DFT results

Crystal; Space group; Theory; Result
Fd3̄m ZnRh₂O₄(110)/Imma Zn₂SnO₄(010) [spinel (110)] heterostructure, fit 2; -; r2SCAN+rVV10 with HSE06 band edges; "valence-band edge of ZnRh₂O₄ above that of Zn₂SnO₄ 0.315 eV; conduction-band edge of ZnRh₂O₄ above that of Zn₂SnO₄ 0.434 eV"
AgFePt₄; No. 123; DFT-r2SCAN; density of states at the Fermi level with spin-orbit coupling 0.67 per eV per atom